DFT results

We ran rev-vdW-DF2 on rhombohedral GeSc2Te4 [R3m] and found that its cell volume (hexagonal axes) is 606.3 Å³, its number of atoms in the cell is 21 and its volume per atom is 28.87 Å³.